Computed values

Calculations on ZrTiN₂ (space group P4/mmm) with RPBE yield a unit cell volume of 44.93 Å³ and a number of atoms in the cell of 4. With PET-OMat-S (machine-learned potential), we obtain for Y2CoCuO6 (space group R-3) a unit cell volume (hexagonal axes, 30 atoms) of 324.5 Å³. With DFT-PBEsol, we obtain for InBi (space group Fm3̄m) a unit cell volume of 238.6 Å³ and a number of atoms in the cell of 8. Calculations on Ti₃Ni₂Al (space group P4/mmm) with DFT-PBEsol yield a unit cell volume (6 atoms) of 84.18 Å³.